First-principles data

PBE gives fluorite-type Al₂Cu in Fm3̄m a unit-cell volume (Z = 4) of 194.8 Å³.

PBE gives Ta2NbSbO10 in Pm a unit-cell volume (14 atoms) of 198.2 Å³ and a volume per atom of 14.16 Å³.

r2SCAN predicts that tetragonal In₂AsN in P4̄m2 has a unit-cell volume of 85.44 Å³ and a number of atoms in the cell of 4.

r2SCAN+rVV10 predicts that rhombohedral RbGaI₂ in R3̄m has a unit-cell volume (hexagonal axes) of 498.4 Å³, a number of formula units Z of 3 and a volume per atom of 41.53 Å³.

PET-OMAD-S (machine-learned potential) gives tetragonal InGa₂Sb₂As in I4̄m2 a unit-cell volume (12 atoms) of 340.7 Å³.

PBEsol gives hexagonal CsNb₅W₄Si₁₈N₃₆ in P6̄ a unit-cell volume of 861.4 Å³, a number of formula units Z of 1 and a volume per atom of 13.46 Å³.

SevenNet-0 (machine-learned potential) predicts that orthorhombic CoNiAuCuN in Pmmm has a unit-cell volume (Z = 1) of 58.18 Å³.

r2SCAN gives tetragonal ZrSc₃Au₄ in I4mm a unit-cell volume (16 atoms) of 323.1 Å³.